Calculated properties

[r2SCAN+D3(BJ)-ATM] Ca3Ga2O6 (space group I4/mmm): volume of the conventional unit cell = 266.8 Å³, number of formula units Z = 2
[WC] C3 N1 Ta2 W2 (space group Fmm2): conventional cell volume = 342.8 Å³, number of formula units Z = 4
[r2SCAN+U] La1 Mn1 O3 (space group Imma): unit-cell volume = 242.0 Å³, number of atoms in the cell = 20
[PET-MAD-S 1.6 (machine-learned potential)] TeMoO6 (space group P4/mmm): unit-cell volume = 108.8 Å³, number of formula units Z = 1, volume per atom = 13.60 Å³